Computed values

| Formula | Symmetry | System | Functional | Remark | Result | experimental value |
|---|---|---|---|---|---|---|
| Ti3V2O9 | C2/c, #15 | - | r²SCAN+U | - | constant-volume heat capacity (Cv, 50 K) 18 J/(mol K); constant-volume heat capacity (Cv, 100 K) 78 J/(mol K); constant-volume heat capacity (Cv, 200 K) 196 J/(mol K); constant-volume heat capacity (Cv, 298 K) 259 J/(mol K); constant-volume heat capacity (Cv, 600 K) 322 J/(mol K); constant-volume heat capacity (Cv, 1000 K) 339 J/(mol K) | - |
| Sc6Sn2O | Fm-3m, #225 | - | r2SCAN | - | lowest optical phonon frequency at Γ (imaginary shown as negative) 105.6 cm^-1; mean linear thermal expansivity at 300 K 12.17 ppm/°C; overall Grueneisen parameter (T = 300 K) 1.576; CP(T = 300 K) 220.68 J/(mol K); standard entropy at 298.15 K 296.55 J/(mol K) | - |
| YSiB | P-6m2, #187 | - | r2SCAN | - | distance to the convex hull 27 meV atom⁻¹; cohesive energy of the solid 5.71 eV per atom; DOS at the Fermi level 0.16 per eV per atom; unrenormalized Sommerfeld coefficient γ0 1.14 mJ/(mol K²); density ρ 4.69 g/cm3 | - |
| BaSr2LaPd | P4/mmm, #123 | - | r2SCAN | - | distance to the convex hull 94 meV atom⁻¹; cohesive energy of the solid 2.98 eV per atom; DOS at the Fermi level 0.81 per eV per atom; unrenormalized Sommerfeld coefficient γ0 9.55 mJ/(mol K²); density ρ 4.15 g/cm3 | - |
| α2-Ti3Al | - | - | PBEsol+DMFT at 600 K with a fixed double counting | - | smaller of the magnetic-ion shares of the valence and conduction band edge states in DMFT, taken as 0 when no gap exists or a wide band sets it 0.00 %; electronic heat capacity coefficient by DMFT 7.6 mJ/(mol K²) | - |
| In3GaAl2P6 | Pmm2, #25 | - | PET-OMAD-S (machine-learned potential) | - | lowest optical phonon frequency at Γ (imaginary shown as negative) 52.02 cm^-1; mean linear thermal expansivity at 300 K 3.317 ppm/°C; overall Grueneisen parameter (T = 300 K) 0.451; CP(T = 300 K) 263.8 J/(mol K); standard entropy at 298.15 K 343.3 J/(mol K) | - |
| Ba4Nb25O40 | P2/m, #10 | - | r²SCAN, quasi-harmonic to first order, at constant pressure, with the electrons' part, if any | - | CP (r²SCAN, T = 300 K) 1408 J/(mol K) | - |
| ZnSeF | C2, #5 | - | r2SCAN | - | lattice vibrational entropy at 50 K 16.5 J/(mol K); lattice vibrational entropy at 100 K 39.9 J/(mol K); lattice vibrational entropy at 200 K 76.8 J/(mol K); lattice vibrational entropy at 298 K 102.9 J/(mol K); lattice vibrational entropy at 600 K 152.4 J/(mol K); lattice vibrational entropy at 1000 K 189.9 J/(mol K) | - |
| CaAl2S4 | Cccm, #66 | - | r2SCAN | - | lattice vibrational entropy at 50 K 13.3 J/(mol K); lattice vibrational entropy at 100 K 50.4 J/(mol K); lattice vibrational entropy at 200 K 123.2 J/(mol K); lattice vibrational entropy at 298 K 179.2 J/(mol K); lattice vibrational entropy at 600 K 291.2 J/(mol K); lattice vibrational entropy at 1000 K 378.7 J/(mol K) | - |
| VCr2Mn | Immm, #71 | - | r2SCAN | - | distance to the convex hull 28 meV atom⁻¹; cohesive energy of the solid 3.80 eV per atom; DOS at the Fermi level 0.17 per eV per atom; unrenormalized Sommerfeld coefficient γ0 1.56 mJ/(mol K²); density ρ 6.61 g/cm3 | - |
| amorphous 93.6ZrO$_2$·6.4Y$_2$O$_3$ | - | - | r²SCAN+rVV10 | a learned potential made the glass | vibrational entropy (300 K) 2.27 k_B per atom; phonon zero-point energy 67.4 meV atom⁻¹ | - |
| Zr2PdAl2 | P4/mbm, #127 | - | r2SCAN | - | distance to the convex hull 43 meV atom⁻¹; cohesive energy of the solid 5.20 eV per atom; DOS at the Fermi level 0.33 per eV per atom; unrenormalized Sommerfeld coefficient γ0 3.90 mJ/(mol K²); density ρ 6.17 g/cm3 | - |
| SrFe3O(PO4)3 | P2_1/m, #11 | - | r²SCAN+U | - | lattice vibrational entropy at 50 K 22 J/(mol K); lattice vibrational entropy at 100 K 84 J/(mol K); lattice vibrational entropy at 200 K 222 J/(mol K); lattice vibrational entropy at 298 K 342 J/(mol K); lattice vibrational entropy at 600 K 614 J/(mol K); lattice vibrational entropy at 1000 K 848 J/(mol K) | - |
| Fr2CsH3 | P-3m1, #164 | element: H | r²SCAN, harmonic, at constant volume | - | CV(298 K) from r2SCAN harmonic phonons 124.8 J/(mol K) | - |
| CuNiSe2 | Pc, #7 | - | r2SCAN | - | distance to the convex hull 80 meV atom⁻¹; cohesive energy of the solid 3.62 eV per atom; DOS at the Fermi level 0.49 per eV per atom; unrenormalized Sommerfeld coefficient γ0 4.64 mJ/(mol K²); density ρ 6.93 g/cm3 | - |
| CaCuAl4 | Cmcm | - | r2SCAN | - | distance to the convex hull 24 meV atom⁻¹; cohesive energy of the solid 3.67 eV per atom; DOS at the Fermi level 0.24 per eV per atom; unrenormalized Sommerfeld coefficient γ0 3.48 mJ/(mol K²); density ρ 3.28 g/cm3 | - |
| ScZr5Au6 | Cm | - | r2SCAN | - | distance to the convex hull 41 meV atom⁻¹; cohesive energy of the solid 5.02 eV per atom; DOS at the Fermi level 0.58 per eV per atom; unrenormalized Sommerfeld coefficient γ0 16.4 mJ/(mol K²); density ρ 11.79 g/cm3; DFT+SOC formation energy -0.642 eV per atom | - |
| Eu(SeO3)Cl | Pnma, #62 | - | r2SCAN | - | lattice vibrational entropy at 50 K 23.4 J/(mol K); lattice vibrational entropy at 100 K 62.4 J/(mol K); lattice vibrational entropy at 200 K 124.8 J/(mol K); lattice vibrational entropy at 298 K 170.4 J/(mol K); lattice vibrational entropy at 600 K 263.4 J/(mol K); lattice vibrational entropy at 1000 K 337.2 J/(mol K) | - |
| La2MnSb4 | P-4m2, #115 | - | r²SCAN+rVV10 | - | distance to the convex hull 36 meV atom⁻¹; cohesive energy of the solid 4.22 eV per atom; DOS at the Fermi level 0.33 per eV per atom; unrenormalized Sommerfeld coefficient γ0 5.39 mJ/(mol K²); density ρ 6.68 g/cm3; DFT+SOC formation energy -0.921 eV per atom | - |
| YFeNi4 | P-6m2, #187 | - | r2SCAN | - | distance to the convex hull 56 meV atom⁻¹; cohesive energy of the solid 4.79 eV per atom; DOS at the Fermi level 0.72 per eV per atom; unrenormalized Sommerfeld coefficient γ0 10.20 mJ/(mol K²); density ρ 7.69 g/cm3 | - |
| CsCuS4 | P2_12_12_1, #19 | - | r²SCAN+rVV10 | - | lattice vibrational entropy at 50 K 34.2 J/(mol K); lattice vibrational entropy at 100 K 81.6 J/(mol K); lattice vibrational entropy at 200 K 155.4 J/(mol K); lattice vibrational entropy at 298 K 207.6 J/(mol K); lattice vibrational entropy at 600 K 306.6 J/(mol K); lattice vibrational entropy at 1000 K 382.2 J/(mol K) | - |
| Nb4LiAlC2 | P-6m2, #187 | in the unit cell of Nb4ZnAlC2 | PBEsol+DMFT | - | electronic specific heat coefficient Cel/T 12.256 mJ/(mol K²) | - |
| SiTe2 | P2_1/c, #14 | - | r²SCAN+rVV10 | - | lattice vibrational entropy at 50 K 25.8 J/(mol K); lattice vibrational entropy at 100 K 53.7 J/(mol K); lattice vibrational entropy at 200 K 92.7 J/(mol K); lattice vibrational entropy at 298 K 119.1 J/(mol K); lattice vibrational entropy at 600 K 168.9 J/(mol K); lattice vibrational entropy at 1000 K 206.7 J/(mol K) | - |
| FeGeO3 clinopyroxene | C2/c, #15 | - | r²SCAN+U | - | lattice vibrational entropy at 50 K 4.5 J/(mol K); lattice vibrational entropy at 100 K 21.5 J/(mol K); lattice vibrational entropy at 200 K 60.0 J/(mol K); lattice vibrational entropy at 298 K 93.5 J/(mol K); lattice vibrational entropy at 600 K 167.0 J/(mol K); lattice vibrational entropy at 1000 K 227.0 J/(mol K) | - |
| ordered Mg0.5Cd0.5Se | Pmc2_1, #26 | - | r²SCAN+rVV10 | - | constant-volume heat capacity (Cv, 50 K) 18.2 J/(mol K); constant-volume heat capacity (Cv, 100 K) 32.6 J/(mol K); constant-volume heat capacity (Cv, 200 K) 43.8 J/(mol K); constant-volume heat capacity (Cv, 298 K) 47.0 J/(mol K); constant-volume heat capacity (Cv, 600 K) 49.2 J/(mol K); constant-volume heat capacity (Cv, 1000 K) 49.6 J/(mol K) | - |
| Mg2V2O7 | C2/c | - | r2SCAN | - | lattice vibrational entropy at 50 K 14 J/(mol K); lattice vibrational entropy at 100 K 48 J/(mol K); lattice vibrational entropy at 200 K 129 J/(mol K); lattice vibrational entropy at 298 K 198 J/(mol K); lattice vibrational entropy at 600 K 355 J/(mol K); lattice vibrational entropy at 1000 K 486 J/(mol K) | Mg2V2O7 (phase not stated): standard entropy = 200 J/(mol K) (298 K) |
| Sc4FeZn3 | P4/mmm, #123 | - | r2SCAN | - | distance to the convex hull 51 meV atom⁻¹; cohesive energy of the solid 3.44 eV per atom; DOS at the Fermi level 0.87 per eV per atom; unrenormalized Sommerfeld coefficient γ0 16.32 mJ/(mol K²); density ρ 4.97 g/cm3 | - |
| LaYFe2C4 | P1 | 2 + 2 superlattice | PBEsol+DMFT | - | electronic specific heat coefficient Cel/T 22.600 mJ/(mol K²) | - |
| Sc4GeC2Sb | P-6m2, #187 | - | r2SCAN | - | distance to the convex hull 18 meV atom⁻¹; cohesive energy of the solid 5.53 eV per atom; DOS at the Fermi level 0.30 per eV per atom; unrenormalized Sommerfeld coefficient γ0 5.68 mJ/(mol K²); density ρ 4.77 g/cm3; DFT+SOC formation energy -0.813 eV per atom | - |
| Fe4Zn3 | I4/mmm | - | PBEsol+DMFT | - | electronic specific heat coefficient Cel/T 82.46 mJ/(mol K²) | - |
| LaRh2Si2 | I4/mmm | - | r2SCAN | - | constant-volume heat capacity (Cv, 50 K) 26.5 J/(mol K); constant-volume heat capacity (Cv, 100 K) 65.0 J/(mol K); constant-volume heat capacity (Cv, 200 K) 101.0 J/(mol K); constant-volume heat capacity (Cv, 298 K) 113.0 J/(mol K); constant-volume heat capacity (Cv, 600 K) 121.5 J/(mol K); constant-volume heat capacity (Cv, 1000 K) 123.5 J/(mol K) | - |
| Au4InSnBi2 | Imma | - | r2SCAN | - | distance to the convex hull 55 meV atom⁻¹; cohesive energy of the solid 3.05 eV per atom; DOS at the Fermi level 0.42 per eV per atom; unrenormalized Sommerfeld coefficient γ0 7.92 mJ/(mol K²); density ρ 12.37 g/cm3; DFT+SOC formation energy -0.034 eV per atom | - |